Calculated properties

Experimentally, AgInSe2 (I-42d) has a cohesive energy of 3.122 eV per atom (mass spectrometry). Experimentally, AgInSe2 (chalcopyrite, I-42d) has a density of 5.81 g/cm³ (X-ray). r²SCAN+rVV10 predicts that AgInSe<sub>2</sub> (R-3m, #166) has a ρ of 7.13 g/cm^3, a formation energy with respect to competing phases of 23 meV per atom and a cohesive energy of 3.28 eV per atom. r²SCAN+U gives DyNiPtO<sub>4</sub> (P2, #3) (remark: 4f moments left out) a maximum on-site magnetic moment of 1.68 μ_B, a magnetization of 0.40 T and an energetic preference for ferromagnetism over the lowest-lying alternative ordering of 2 meV per magnetic atom.